Calculated properties

| formula | symmetry | theory | calculated Eg [eV] |
|---|---|---|---|
| YZr2N3 | P-3m1 | HSE06 | 0.00 |
| 2H-vanadium ditelluride | - | LDA (VWN) | 0.00 |